Simulation summary

1. Fr$_{2}$MnBr$_{5}$ in I4mm: r2SCAN+U+rVV10 in-plane (ab) electron effective mass 2.0 m0
2. NbVO$_{5}$ in P4/nmm: DFT (r2SCAN) in-plane (ab) electron effective mass 0.68 m0, m$_{e}$* along c 24 m0
3. Ag$_{2}$Mo$_{2}$O$_{7}$ in C2/m: DFT (r2SCAN) electron effective mass along a direction 20° from [100] 1.2 m0, electron effective mass at 20° from the normal to the ab plane 1.9 m0, b-axis electron effective mass 6.0 m0
4. K$_{3}$ErSi$_{2}$O$_{7}$ in P6$_{3}$/mcm: DFT (r2SCAN) in-plane (ab) electron effective mass 0.61 m0, m$_{e}$* along c 0.51 m0
5. FrTiVF6 in Imma: r2SCAN+U b-axis electron effective mass 2.4 m0
6. Sr3(PO4)2 in P21/c: DFT (r2SCAN) electron effective mass at 13° from the normal to the ab plane 0.53 m0, electron effective mass along a direction 13° from [100] 0.57 m0, b-axis electron effective mass 0.59 m0
7. K$_{3}$Sc$_{3}$SnS$_{8}$ in R$\bar{3}$m: DFT (r2SCAN) in-plane (ab) electron effective mass 0.26 m0, m$_{e}$* along c 2.4 m0
8. NH$_{4}$(HCl)$_{4}$Cl in I4$_{1}$/a: r2SCAN+rVV10 in-plane (ab) electron effective mass 0.50 m0, m$_{e}$* along c 0.49 m0
9. Sr(AsF$_{3}$)(AsF$_{6}$)$_{2}$ in P2$_{1}$2$_{1}$2$_{1}$: DFT (r2SCAN) effective electron mass in the a direction 1.8 m0, b-axis electron effective mass 4.5 m0, m$_{e}$* along c 6.6 m0
10. C$_{19}$H$_{15}$N$_{3}$O$_{2}$ in P$\bar{1}$: r2SCAN+rVV10 m$_{e}$* (8° from [110]) 2.1 m0, m$_{e}$* (22° from [1$\bar{1}$0]) 10 m0, m$_{e}$* (12° from [10$\bar{1}$]) 33 m0
11. C$_{14}$H$_{16}$N$_{2}$O$_{2}$ in P2$_{1}$: r2SCAN+rVV10 b-axis electron effective mass 3.0 m0, electron effective mass along a direction 2° from [100] 5.5 m0
12. Rb2TiSeS2 in P-1: r2SCAN+rVV10 electron effective mass along a direction 4° from [100] 7.2 m0, m$_{e}$* (12° from [01$\bar{1}$]) 45 m0
13. NaTlPu$_{2}$Cl$_{8}$ in P2/m: r2SCAN+rVV10 b-axis electron effective mass 32 m0
14. uranyl molybdate (UMoO6) in P21/c: DFT (r2SCAN) CB effective mass m$_{e}$* at 17° from the a* direction 19 m0, conduction-band effective mass at 17° from the c axis 28 m0
15. Mn$_{2}$Ta$_{2}$O$_{7}$ in C2/m: r2SCAN+U CB effective mass m$_{e}$* at 5° from the a* direction 1.6 m0, conduction-band effective mass at 5° from the c axis 3.5 m0, b-axis electron effective mass 8.1 m0
16. BaSb$_{2}$F$_{12}$ in P$\bar{1}$: r2SCAN+rVV10 m$_{e}$* (6° from [111]) 0.77 m0, m$_{e}$* (11° from [1$\bar{1}$0]) 0.81 m0, m$_{e}$* (14° from [11$\bar{1}$]) 0.84 m0